First-principles data

Calculations on C6H4CdN4S2 [P21/m] with r2SCAN+rVV10 shifted to the HSE06 gap yield an optical absorption edge at 1 μm⁻¹ (direct transitions only) of 3.74 eV, a calculated absorption edge offset above Eg of 0.13 eV, an α_direct at λ = 589 nm of 0.00 per μm and a η_max of an ideal 0.5 μm thick solar cell (direct transitions only) of 0.5 %.
Calculations on Na3NbO4 [C2/m] with r2SCAN shifted to the HSE06 gap yield an optical absorption edge at 1 μm⁻¹ (direct transitions only) of 5.71 eV, a calculated absorption edge offset above Eg of 0.09 eV, an optical absorption edge at 10 μm⁻¹ (direct transitions only) of 5.82 eV, an α_direct at λ = 589 nm of 0.00 per μm and a η_max of an ideal 0.5 μm thick solar cell (direct transitions only) of 0.0 %.
With r2SCAN shifted to the HSE06 gap, we obtain for HgZnSe4C4N4 [I-4] an optical absorption edge at 1 μm⁻¹ (direct transitions only) of 3.65 eV, a calculated absorption edge offset above Eg of 0.35 eV, an optical absorption edge at 10 μm⁻¹ (direct transitions only) of 3.69 eV, an α_direct at λ = 589 nm of 0.00 per μm and a η_max of an ideal 0.5 μm thick solar cell (direct transitions only) of 0.6 %.
Calculations on NH5GaBP2O9 [P21/c] with r2SCAN shifted to the HSE06 gap yield an optical absorption edge at 1 μm⁻¹ (direct transitions only) of 7.78 eV, a calculated absorption edge offset above Eg of 0.85 eV, an optical absorption edge at 10 μm⁻¹ (direct transitions only) of 8.59 eV, an α_direct at λ = 589 nm of 0.00 per μm and a η_max of an ideal 0.5 μm thick solar cell (direct transitions only) of 0.0 %.